With PBE+D3, we obtain for Sm2Ti2O5S2 (I4/mmm) an E_f of -2.94 eV atom⁻¹.
With r2SCAN, we obtain for Sr6GaRu2O12 (C2/m) (for T = 300 K) (remark: metallic, and in good metals electrons carry most of the heat; the lattice part leaves out scattering by electrons, so may be too high) a lattice contribution to the thermal conductivity along a within one grain of size 100 nm of 2.7 W/mK, a κL along b in a single 100 nm grain of 2.9 W/mK and a c-axis lattice thermal conductivity of a single 100 nm grain of 2.6 W/mK.
With MACE-MPA-0 (machine-learned potential), we obtain for SrMg2Zn2O5 (C2/m) an atomic volume of 11.8 Å^3/atom.
Calculations on Sr2GaMoO6 (P21/c) with r2SCAN+U yield an E_above_hull of 15 meV/atom and a theoretical density of 5.99 g/cc.
Calculations on Ti3Cd (P63/mmc) with PBEsol yield an atomic volume of 17.2 Å^3/atom.
With r2SCAN, we obtain for YAuGa (Imm2) a ρλ along the worst axis of 26.9 ×10⁻¹⁶ Ω m².
Calculations on Ba2Sr5Sb3O2 (I4/mmm) with r2SCAN+rVV10 yield an abs(CQ) for O of 0.535 MHz and an O NQR frequency ν_NQR (highest line) of 0.160 MHz.
With r2SCAN, we obtain for BaMg2Pt3 (P6/mmm) a colour parameter L* of 78, a CIE 1976 a* coordinate of 7, a yellowness (b*) of 8 and a colour coordinate C* (CIELAB) of 11.
Calculations on C3H5KO4 (P21/c) with r2SCAN+rVV10 yield an electron DOS mass mde of 7.0 m₀, an effective density of states at the conduction band edge at 300 K of 4.6e+20 cm^-3, an energy separation to the next conduction band of 0.00 eV, a hole eff. mass of 18 m₀, a mh* (DOS) of 18 m₀ and an effective density of states in the valence band at 300 K of 1.9e+21 cm^-3.
With r2SCAN+rVV10, we obtain for a-(In2O3)0.66(Al2O3)0.34 (remark: a learned potential made the glass) a harmonic specific heat at 100 K of 0.175 kJ/(kg K), a harmonic specific heat at 150 K of 0.263 kJ/(kg K), a harmonic specific heat at 200 K of 0.333 kJ/(kg K), a harmonic specific heat at 250 K of 0.386 kJ/(kg K), a harmonic specific heat at 300 K of 0.426 kJ/(kg K) and a harmonic specific heat at 400 K of 0.478 kJ/(kg K).
Calculations on K4Mg3MnF12 (Im-3m) with r2SCAN+U shifted to the HSE06 gap yield an E_onset (direct absorption, α = 10/μm) of 9.52 eV, a direct optical absorption coefficient α at λ = 589 nm of 0.00 per μm and an ideal solar cell efficiency η (thickness L = 0.5 μm, direct absorption) of 0.0 %.
Calculations on the point defect Va_Nb[0] in Nb3Si (I-4) (8g site at (0.01, 0.14, 0.24), under Nb-rich conditions) with r2SCAN yield a ΔEf of 2.90 eV.